| crystal | theory | remark | ω$_{max}$(Γ) [1/cm] |
|---|---|---|---|
| C14 CrBe$_{2}$ | r2SCAN | without LO-TO splitting | 797 |